Calculated properties

LDA predicts that Cu2InKO4 in No. 38 (remark: doubtful: the cells may be in different spin or electronic states, so their differences needn't come from the stated change) has a conventional cell volume (Z = 2) of 199.1 Å³ and a volume per atom of 12.44 Å³. HSE06 predicts that ZnPt3V2 in No. 123 has a conventional cell volume (6 atoms) of 83.78 Å³. r2SCAN gives Cr4InMnSe8 in No. 216 a conventional cell volume (56 atoms) of 1259 Å³ and a volume per atom of 22.49 Å³. MS2 gives tellurium in No. 221 a conventional cell volume of 30.76 Å³ and a number of atoms in the cell of 1. r2SCAN predicts that Al4HgSb4Te in No. 8 has a conventional cell volume (Z = 2) of 611.2 Å³. HSE12s gives Sc3Ni2Hg in P4/mmm a conventional cell volume of 106.0 Å³ and a number of atoms in the cell of 6. r2SCAN predicts that RuGe2 in Pnnm has a conventional cell volume (6 atoms) of 100.4 Å³ and a volume per atom of 16.74 Å³. HSE06 gives Al3Ru2Mg in No. 123 a conventional cell volume (6 atoms) of 87.97 Å³.